DFT results

BaReH9 in P63/mmc, electrons / r²SCAN + SOC / Seebeck coefficient at room temperature and a carrier concentration of 1e+18 cm⁻³ -544 μV/K / Seebeck coefficient at room temperature and a carrier concentration of 1e+19 cm⁻³ -347 μV/K / Seebeck coefficient at room temperature and a carrier concentration of 1e+20 cm⁻³ -162 μV/K
BaSrMgSb2 in Cmc21, at 300 K / r²SCAN+rVV10 / size of cubic forces relative to harmonic forces in per cent for classical thermal motion 19 / percentage contribution of four-phonon processes to the scattering of heat-carrying phonons 9 / percentage of lattice thermal conductivity from wave-like tunnelling 4
tetragonal Al2Cu2NiPtTi2 in P-4m2, #115 / DFT (r2SCAN) / elastic shear modulus 59.2 GPa / Young's modulus of elasticity 159 GPa / Poisson's ratio (μ) 0.35 / mass density 8.10 g/cm³ / bulk modulus (K) 172 GPa / universal anisotropy 3.0
cubic Cu6MoO8 in Pm-3, #200, -2.4% uniaxial deformation along [110] / optB88-vdW / D(E) averaged from about 0.4 eV below to about 0.4 eV above EF 0.726 states/eV per atom
Nb2PtPd in I4/mmm / PET-OMat-S (machine-learned potential) / bulk elastic modulus 203 GPa
Y2Ag2Te3Se in Cm / HSE06 + SOC / thermoelectric power of the undoped crystal at 600 K 194 μV/K / thermoelectric power of the undoped crystal at 900 K 87 μV/K
monoclinic GaIrNi in C2/m, #12 / DFT (r2SCAN) / C46 -0.1 GPa
Ba(OCN)I in Pnma / DFT (r2SCAN) / hole effective mass along the b axis 1.6 m_0 / hole effective mass along the c axis 5.4 m_0 / hole effective mass along a 8.7 m_0